Ca3NiN3 (Cmcm) by AM05 (remark: doubtful: the smearing may have much effect on the result; another spin order may be lower) -> net magnetic moment 0.69 μB per formula unit
La2Rh2Au (Cmmm) by r²SCAN -> net magnetisation per formula unit 0.00 μB